Task: estimate the r2SCAN meta-GGA result for CeCu₂Al₃ (P6/mmm).
Answer: 5d-projected local density of states at the Fermi level per eV per cerium atom 0.62, 4f-projected local density of states at the Fermi level per eV per cerium atom 0.68, 3d-projected local density of states at the Fermi level per eV per copper atom 0.076 and 3p-projected local density of states at the Fermi level per eV per aluminum atom 0.21

Q: What does r2SCAN meta-GGA give for ScAgInSn (Pmmm)?
A: The 3d-projected local density of states at the Fermi level per eV per scandium atom is 0.62, the 4d-projected local density of states at the Fermi level per eV per silver atom is 0.044, the 5s-projected local density of states at the Fermi level per eV per indium atom is 0.055, the 5p-projected local density of states at the Fermi level per eV per indium atom is 0.25, the 5s-projected local density of states at the Fermi level per eV per tin atom is 0.029 and the 5p-projected local density of states at the Fermi level per eV per tin atom is 0.16.

Task: estimate the r2SCAN meta-GGA result for PdNb3S6 (R-3).
Answer: 4d-projected local density of states at the Fermi level per eV per palladium atom 0.76, 4d-projected local density of states at the Fermi level per eV per niobium atom 1.45 and 3p-projected local density of states at the Fermi level per eV per sulfur atom 0.29

Q: What does r2SCAN meta-GGA give for La₂CoAgIn (P4/mmm)?
A: The 5d-projected local density of states at the Fermi level per eV per lanthanum atom is 0.94, the 4f-projected local density of states at the Fermi level per eV per lanthanum atom is 0.084, the 3d-projected local density of states at the Fermi level per eV per cobalt atom is 0.64, the 4d-projected local density of states at the Fermi level per eV per silver atom is 0.034, the 5s-projected local density of states at the Fermi level per eV per indium atom is 0.009 and the 5p-projected local density of states at the Fermi level per eV per indium atom is 0.91.